Calculations on Pb at the Ga position (Pb_Ga) in Cu7GaSi2 (#139) (substitution level 1/5) with r2SCAN+SOC (remark: doubtful: it includes the strain energy of another functional's geometry) yield a substitution energy of 1.03 eV.